First-principles data

compound	space group	system	method	remark	result
stannite Ag2CdGeSe4	I-42m	Ag vacancy, in the growth that favours it most	r²SCAN+rVV10 with HSE06 band edges	-	energy of formation for net charge +1 with the electron chemical potential at the VBM 0.98 eV; energy of formation for net charge 0 with the electron chemical potential at the VBM 0.50 eV; energy of formation for net charge -1 with the electron chemical potential at the VBM 0.55 eV
Sn2Zr3Se8	C2/m	substitutional vanadium impurity at the Zr site, Wyckoff position 4h (0, 0.26, 0.5), at the chemical potential limit most favourable to the defect	r²SCAN+rVV10 with HSE06 band edges	further charges may be stable	energy of formation for net charge +1 with the electron chemical potential at the VBM 0.74 eV; energy of formation for net charge 0 with the electron chemical potential at the VBM 0.70 eV; energy of formation for net charge -1 with the electron chemical potential at the VBM 0.79 eV; energy of formation for net charge -2 with the electron chemical potential at the VBM 1.29 eV
SnSr3As4	Pnma	vacancy on the As sublattice, 4c site (0.18, 0.25, 0.79), most favorable growth conditions for this defect	r²SCAN+rVV10 with HSE06 band edges	further charges may be stable	energy of formation for net charge +1 with the electron chemical potential at the VBM 0.34 eV; energy of formation for net charge -1 with the electron chemical potential at the VBM 2.30 eV
bismuth tantalate	Pnna	vacancy on the Ta sublattice, growth conditions giving the lowest defect formation energy	r²SCAN with HSE06 band edges	-	energy of formation for net charge -5 with the electron chemical potential at the VBM 15.99 eV
α-strontium metasilicate	-	native Si interstitial, growth conditions giving the lowest defect formation energy	r²SCAN with HSE06 band edges	further charges may be stable	energy of formation for net charge +4 with the electron chemical potential at the VBM -9.36 eV; energy of formation for net charge +3 with the electron chemical potential at the VBM -5.95 eV; energy of formation for net charge +2 with the electron chemical potential at the VBM -4.11 eV; energy of formation for net charge +1 with the electron chemical potential at the VBM 0.33 eV; energy of formation for net charge 0 with the electron chemical potential at the VBM 5.13 eV
magnesium selenate	Pnma	substitutional Zn impurity at the Mg site, in equilibrium with the host's decomposition products	r²SCAN with HSE06 band edges	-	energy of formation for net charge 0 with the electron chemical potential at the VBM 0.27 eV
beta-Ge3N4	P63/m	Ge on N's site, site 6h at 0.33 0.3 0.25, in equilibrium with the phases into which the crystal would decompose	r²SCAN with HSE06 band edges	further charges may be stable	energy of formation for net charge +1 with the electron chemical potential at the VBM 3.57 eV; energy of formation for net charge 0 with the electron chemical potential at the VBM 4.70 eV
Ag3PSe4	Pmn21	vacancy on the Se sublattice, 2a site (0, 0.06, 0.57), most favorable growth conditions for the defect	r²SCAN with HSE06 band edges	further charges may be stable	energy of formation for net charge 0 with the electron chemical potential at the VBM 1.15 eV
BeHgS2	I-42d	substitutional Li impurity at the Be site, growth conditions giving the lowest defect formation energy	r²SCAN with HSE06 band edges	further charges may be stable	energy of formation for net charge +3 with the electron chemical potential at the VBM 0.10 eV; energy of formation for net charge +2 with the electron chemical potential at the VBM 1.13 eV; energy of formation for net charge +1 with the electron chemical potential at the VBM 0.84 eV; energy of formation for net charge -1 with the electron chemical potential at the VBM 1.49 eV
VZn2BiO6	P-1	vacancy on the Zn sublattice, 2i site at (0.28, 0.91, 0.59), under the growth conditions most favorable for the defect	r²SCAN with HSE06 band edges	further charges may be stable	energy of formation for net charge +4 with the electron chemical potential at the VBM 2.13 eV; energy of formation for net charge +2 with the electron chemical potential at the VBM 1.65 eV; energy of formation for net charge +1 with the electron chemical potential at the VBM 2.72 eV; energy of formation for net charge 0 with the electron chemical potential at the VBM 4.17 eV; energy of formation for net charge -1 with the electron chemical potential at the VBM 4.75 eV; energy of formation for net charge -2 with the electron chemical potential at the VBM 6.07 eV
Au2Se3O10	Cmc21	native Au interstitial, in equilibrium with the host's decomposition products	r²SCAN+rVV10 with HSE06 band edges	further charges may be stable	energy of formation for net charge +3 with the electron chemical potential at the VBM -1.03 eV; energy of formation for net charge +2 with the electron chemical potential at the VBM -1.12 eV; energy of formation for net charge +1 with the electron chemical potential at the VBM -0.51 eV
BeAs2	C2/c	Si on As's site, site 8f at 0.24 0.31 0.25, in the growth that favours it most	r²SCAN with HSE06 band edges	-	energy of formation for net charge 0 with the electron chemical potential at the VBM 1.55 eV; energy of formation for net charge -1 with the electron chemical potential at the VBM 1.58 eV
silver tantalate	R-3c	substitutional Sr impurity at the Ag site, in equilibrium with the host's decomposition products	r²SCAN with HSE06 band edges	further charges may be stable	energy of formation for net charge +1 with the electron chemical potential at the VBM -1.10 eV; energy of formation for net charge 0 with the electron chemical potential at the VBM 2.27 eV
InPS4	I-4	interstitial S, in the growth that favours it most	r²SCAN with HSE06 band edges	-	energy of formation for net charge +2 with the electron chemical potential at the VBM -0.46 eV; energy of formation for net charge +1 with the electron chemical potential at the VBM 0.23 eV; energy of formation for net charge 0 with the electron chemical potential at the VBM 1.01 eV; energy of formation for net charge -1 with the electron chemical potential at the VBM 4.19 eV; energy of formation for net charge -2 with the electron chemical potential at the VBM 6.79 eV
In2TeSe2	I41md	substitutional Sn impurity at the In site, growth conditions giving the lowest defect formation energy	r²SCAN+rVV10 with HSE06 band edges	further charges may be stable	energy of formation for net charge +1 with the electron chemical potential at the VBM -0.48 eV; energy of formation for net charge 0 with the electron chemical potential at the VBM 0.88 eV; energy of formation for net charge -1 with the electron chemical potential at the VBM 2.13 eV
AuNa2Sb	Cmcm	substitutional Ba impurity at the Au site, growth conditions giving the lowest defect formation energy	r²SCAN+rVV10 with HSE06 band edges	further charges may be stable	energy of formation for net charge +1 with the electron chemical potential at the VBM 1.77 eV; energy of formation for net charge 0 with the electron chemical potential at the VBM 2.43 eV
TiBa4Sb4	P42/nmc	vacancy on the Ti sublattice, growth conditions giving the lowest defect formation energy	r²SCAN+rVV10 with HSE06 band edges	further charges may be stable	energy of formation for net charge -4 with the electron chemical potential at the VBM 4.52 eV
ordered GeTe0.5Se0.5	R3m	Te antisite on the Ge site, 3a site (0, 0, 0.17), most favorable growth conditions for the defect	r²SCAN+rVV10 with HSE06 band edges	further charges may be stable	energy of formation for net charge 0 with the electron chemical potential at the VBM 0.25 eV; energy of formation for net charge -1 with the electron chemical potential at the VBM 0.53 eV; energy of formation for net charge -2 with the electron chemical potential at the VBM 0.70 eV
Cu3AgO2	R-3m	substitutional Sr impurity at the Ag site, growth conditions giving the lowest defect formation energy	r²SCAN with HSE06 band edges	further charges may be stable	energy of formation for net charge +1 with the electron chemical potential at the VBM 0.50 eV; energy of formation for net charge 0 with the electron chemical potential at the VBM 2.28 eV
ZrCu2Te3	C2/m	substitutional I impurity at the Te site, 4i site at (0.42, 0, 0.64), under the growth conditions most favorable for the defect	r²SCAN+rVV10 with HSE06 band edges	-	energy of formation for net charge +1 with the electron chemical potential at the VBM 0.82 eV; energy of formation for net charge 0 with the electron chemical potential at the VBM 1.05 eV
AlGaCu2O4	P-3m1	vacancy on the Cu sublattice, growth conditions giving the lowest defect formation energy	r²SCAN with HSE06 band edges	-	energy of formation for net charge 0 with the electron chemical potential at the VBM 1.84 eV; energy of formation for net charge -1 with the electron chemical potential at the VBM 1.99 eV
IrY3O6	R-3	substitutional F impurity at the O site, 18f (0.04, 0.21, 0.4), growth conditions giving the lowest defect formation energy	r²SCAN with HSE06 band edges	-	energy of formation for net charge +1 with the electron chemical potential at the VBM 0.53 eV; energy of formation for net charge 0 with the electron chemical potential at the VBM 2.38 eV; energy of formation for net charge -1 with the electron chemical potential at the VBM 4.25 eV
epsilon-Bi2O3	Pccn	F on O's site, site 4c at 0.25 0.25 0.49, in the growth that favours it most	r²SCAN with HSE06 band edges	-	energy of formation for net charge +1 with the electron chemical potential at the VBM -1.97 eV; energy of formation for net charge -1 with the electron chemical potential at the VBM 4.24 eV
Zn4CdSe4S	Imm2	Cd antisite on the Zn site, Wyckoff position 4d (0, 0.2, 0.02), growth conditions most favorable for the defect	r²SCAN with HSE06 band edges	-	energy of formation for net charge 0 with the electron chemical potential at the VBM 0.11 eV